| Formula | Symmetry | Functional | Remark | Result |
|---|---|---|---|---|
| zinc-blende GaP | F-43m | DFT-PBE | - | unit-cell volume 166.7 Å³; number of formula units Z 4 |
| CaMg3S4 | Pm-3m, No. 221 | DFT-PBEsol | - | unit-cell volume (8 atoms) 150.4 Å³ |
| Pt5CdAs | P4/mmm, No. 123 | MACE-MPA-0 (machine-learned potential) | - | unit-cell volume 116.6 Å³; number of atoms in the cell 7 |
| Mg4RhAu | P4/mmm, No. 123 | SevenNet-l3i5 (machine-learned potential) | doubtful: it relaxed to a cell whose proportions differ from the given one's by over 8% | unit-cell volume 107.5 Å³; number of formula units Z 1; volume per atom 17.92 Å³ |
| MnCoF4 | P-4m2, No. 115 | PBE+U | - | unit-cell volume (6 atoms) 69.54 Å³ |
| In3Ge2 | P2_1/m, No. 11 | DFT-r2SCAN | - | unit-cell volume 2066 Å³; number of formula units Z 16 |
| In3Ga4SbAs6 | Cm, No. 8 | GFN1-xTB (tight binding) | - | unit-cell volume (Z = 2) 701.6 Å³ |
| zirconium diphosphide (ZrP2) | Pnma, No. 62 | DFT-PBEsol | - | unit-cell volume (Z = 4) 194.6 Å³ |